Computed values

Compound  Symmetry  Case  Functional  Result
double perovskite Nd₂MgTiO₆  -  -  the Bethe-Salpeter equation (on r2SCAN's bands)  Bethe-Salpeter binding energy Eb of the first singlet exciton 1.042 eV; E(S1) − E(T1) 151.2 meV; polarization-maximized oscillator strength of the lowest bright excitonic transition 1.4 per nm³; first bright exciton's total oscillator strength 0.46 per nm³; energy of the first non-dark singlet exciton relative to the lowest singlet 39 meV; splitting between the lowest singlet and the lowest bright exciton 101 meV
Ca₄Ti₃O₁₀  Pbca  -  the Bethe-Salpeter equation (on r2SCAN's bands)  Bethe-Salpeter binding energy Eb of the first singlet exciton 0.435 eV
Ca5IBr4F5  P4/n  -  the Bethe-Salpeter equation (on r2SCAN's bands)  Bethe-Salpeter binding energy Eb of the first singlet exciton 0.921 eV; energy of the first non-dark singlet exciton relative to the lowest singlet 64 meV; E(S1) − E(T1) 226.5 meV
Rb3NaEr2(IO3)F9  R3m  gap: G0W0  the Bethe-Salpeter equation (on r2SCAN's bands)  Bethe-Salpeter binding energy Eb of the first singlet exciton 2.306 eV; splitting between the lowest singlet and the lowest bright exciton 0.000 meV; energy of the first non-dark singlet exciton relative to the lowest singlet 0.000 meV; first bright exciton's total oscillator strength 0.77 per nm³; polarization-maximized oscillator strength of the lowest bright excitonic transition 1.2 per nm³; E(S1) − E(T1) 1038.8 meV
BaB₃N₃F₂  P321  -  the Bethe-Salpeter equation (on r2SCAN's bands)  Bethe-Salpeter binding energy Eb of the first singlet exciton 1.156 eV; splitting between the lowest singlet and the lowest bright exciton 0.000 meV; energy of the first non-dark singlet exciton relative to the lowest singlet 0.000 meV; first bright exciton's total oscillator strength 12.20 per nm³; polarization-maximized oscillator strength of the lowest bright excitonic transition 18.3 per nm³; E(S1) − E(T1) 110.5 meV
B₇O₆N₃  Cm  -  the Bethe-Salpeter equation (on r2SCAN's bands)  Bethe-Salpeter binding energy Eb of the first singlet exciton 0.512 eV; splitting between the lowest singlet and the lowest bright exciton 42 meV; energy of the first non-dark singlet exciton relative to the lowest singlet 0.000 meV; first bright exciton's total oscillator strength 3.27 per nm³; polarization-maximized oscillator strength of the lowest bright excitonic transition 9.8 per nm³
CaTiSiO5  C2/c  -  the Bethe-Salpeter equation (on r2SCAN's bands)  Bethe-Salpeter binding energy Eb of the first singlet exciton 1.162 eV; splitting between the lowest singlet and the lowest bright exciton 0.000 meV; energy of the first non-dark singlet exciton relative to the lowest singlet 0.000 meV; first bright exciton's total oscillator strength 1.92 per nm³; polarization-maximized oscillator strength of the lowest bright excitonic transition 5.7 per nm³; E(S1) − E(T1) 178.4 meV